DFT results

Formula  Symmetry  Functional  Result
Sn$_{2}$Si$_{5}$  C2/m  HSE06 hybrid DFT  unit cell volume 666.4 Å³; number of formula units Z 4; volume per atom 23.80 Å³
ordered MgAuAl$_{0.25}$Ga$_{0.75}$  P-43m  PET-OMAD-S (machine-learned potential)  cell volume 236.1 Å³; number of atoms in the cell 12
Li$_{2}$RhGa  F-43m  DFT (PBEsol)  unit-cell volume 210.5 Å³; number of formula units Z 4; volume per atom 13.16 Å³
LaAl$_{2}$B  P6$_{2}$22  DFT (PBE)  unit cell volume 225.2 Å³; number of formula units Z 3
PbZn$_{4}$S$_{4}$Te  R3m  DFT-LDA  cell volume (hexagonal axes) 676.1 Å³; number of formula units Z 3
Zn$_{2}$PbTe$_{3}$  P3m1  rev-vdW-DF2  unit-cell volume (6 atoms) 203.6 Å³
ordered SnS$_{0.25}$Se$_{0.25}$Te$_{0.5}$  R3m  r2SCAN meta-GGA  volume of the conventional unit cell (hexagonal axes) 707.7 Å³; number of atoms in the cell 24
SnHgS$_{2}$  P-4m2  DFT (PBEsol)  unit cell volume 116.5 Å³; number of formula units Z 1; volume per atom 29.11 Å³
NaRhSe$_{2}$  R-3m  r2SCAN meta-GGA  unit cell volume (hexagonal axes, 12 atoms) 243.8 Å³
Ti$_{2}$S  P-3m1  DFT (PBEsol)  unit-cell volume 47.05 Å³; number of formula units Z 1; volume per atom 15.68 Å³
Au₂GeS₄Zn  I-42m, no. 121  DFT-LDA  cell volume 324.2 Å³; number of formula units Z 2; volume per atom 20.26 Å³
ordered In$_{0.8}$Ga$_{0.2}$P$_{0.6}$Sb$_{0.4}$  R3m  DFT (PBEsol)  unit-cell volume (hexagonal axes, 30 atoms) 834.7 Å³; volume per atom 27.82 Å³
SnPbZn$_{2}$SeTe$_{3}$  Pm  r2SCAN+rVV10  unit cell volume (8 atoms) 244.3 Å³
Y$_{3}$RuSb$_{4}$  P-3m1  r2SCAN+rVV10  unit-cell volume (64 atoms) 1697 Å³; volume per atom 26.51 Å³
Co$_{15}$IrPt$_{56}$  C2/m  r2SCAN meta-GGA  unit cell volume (144 atoms) 2105 Å³; volume per atom 14.62 Å³
VNb$_{3}$C$_{2}$N$_{2}$  P3m1  HSE12+SOC  volume of the unit cell 83.20 Å³; number of atoms in the cell 8; volume per atom 10.40 Å³
Ca$_{4}$PdIn$_{3}$  P4/mmm  r2SCAN meta-GGA  unit cell volume 211.6 Å³; number of atoms in the cell 8; volume per atom 26.45 Å³
Ru$_{3}$Sn$_{7}$  Im-3m  r2SCAN+D3  volume of the unit cell 817.6 Å³; number of atoms in the cell 40
Ti2V3C3N2  I4/mmm  r2SCAN meta-GGA  volume of the unit cell 183.4 Å³; number of formula units Z 2; volume per atom 9.170 Å³
Ba$_{2}$Ca$_{2}$Ag$_{4}$Te$_{3}$SF$_{4}$  I4mm  r2SCAN meta-GGA  cell volume 708.1 Å³; number of formula units Z 2; volume per atom 22.13 Å³
Sc$_{4}$As$_{2}$TeSe  P2/m  r2SCAN meta-GGA  unit cell volume 174.2 Å³; number of formula units Z 1
ordered Ge$_{0.25}$Si$_{0.75}$  P-4m2  r2SCAN meta-GGA  unit-cell volume 82.88 Å³; number of atoms in the cell 4
rock-salt PbS  -  rev-vdW-DF2  conventional cell volume (8 atoms) 221.4 Å³
CrSeS  P3m1  r2SCAN+rVV10  unit cell volume (3 atoms) 56.55 Å³